Calculated properties

ZnAgLi2Ba (I4mm, tetragonal)
functional: PBEsol
unit cell volume (Z = 2): 239.4 Å³

BiVLuO (Pmma, orthorhombic)
functional: PBEsol
unit cell volume: 161.2 Å³
number of atoms in the cell: 8

VTi2Sc (Pmm2, orthorhombic)
functional: PET-OMat-S (machine-learned potential)
unit cell volume (4 atoms): 71.29 Å³
volume per atom: 17.82 Å³

NaBaBiWO6 (F-43m)
functional: HSE06
cell volume (Z = 4): 603.0 Å³

Na4HgAs2 (I212121)
functional: r2SCAN+rVV10
cell volume V (Z = 4): 640.1 Å³

Li7CBr3 (P6/mmm)
functional: r2SCAN+rVV10
cell volume V: 214.4 Å³
number of atoms in the cell: 11
volume per atom: 19.49 Å³

TiW2Si2C5 (R3m, rhombohedral)
functional: r2SCAN
unit cell volume (hexagonal axes): 356.5 Å³
number of formula units Z: 3

YMn3AlGa3O12 (R-3)
functional: HSE06
remark: not the ground state
unit cell volume (hexagonal axes, Z = 3): 583.7 Å³
volume per atom: 9.728 Å³

TiNb4Se8Te2 (P3m1, trigonal)
functional: rev-vdW-DF2
unit cell volume: 337.7 Å³
number of atoms in the cell: 15

Cr6BPb5C (Amm2, orthorhombic)
functional: PBE
volume of the conventional unit cell: 462.8 Å³
number of formula units Z: 2
volume per atom: 17.80 Å³

W2IrPt (Pmmm)
functional: vdW-DF-cx
unit cell volume (Z = 1): 59.80 Å³

WMo2CrC4 (Imm2)
functional: MACE-MPA-0 (machine-learned potential)
conventional cell volume: 316.6 Å³
number of atoms in the cell: 32

K2AgVCl6 (P-3m1)
functional: SevenNet-0 (machine-learned potential)
volume of the unit cell: 283.4 Å³
number of formula units Z: 1

Cd3SeTe2 (P6_3mc, hexagonal)
functional: r2SCAN
unit cell volume: 396.9 Å³
number of atoms in the cell: 12

ThMn2SiAs4 (I-42m)
functional: r2SCAN
unit-cell volume: 350.4 Å³
number of atoms in the cell: 16

double perovskite MoMgBa2O6
functional: r2SCAN+rVV10
cell volume (Z = 4): 525.2 Å³
volume per atom: 13.13 Å³

SrCaZr2O6 (P21/m)
functional: r2SCAN
cell volume: 268.4 Å³
number of atoms in the cell: 20

ZnLa3 (P4/mmm, tetragonal)
functional: PBEsol
volume of the conventional unit cell (4 atoms): 118.0 Å³

VMo2WC4 (Pmm2, orthorhombic)
functional: PBEsol
unit cell volume: 79.38 Å³
number of formula units Z: 1

In3Zr2 (P4/m, tetragonal)
functional: HSE06
unit cell volume (Z = 2): 220.7 Å³
volume per atom: 22.07 Å³

Ni2RhP (Cmcm)
functional: r2SCAN
cell volume: 184.2 Å³
number of atoms in the cell: 16
volume per atom: 11.51 Å³

LiNaC12 (Pmmm, orthorhombic)
functional: r2SCAN
unit cell volume: 134.3 Å³
number of formula units Z: 1

CdAu2NaGe2 (Imm2, orthorhombic)
functional: PBE
unit cell volume: 251.3 Å³
number of atoms in the cell: 12

NiIrSi4 (R-3m, rhombohedral)
functional: PET-OMat-S (machine-learned potential)
conventional cell volume (hexagonal axes): 261.4 Å³
number of formula units Z: 3
volume per atom: 14.52 Å³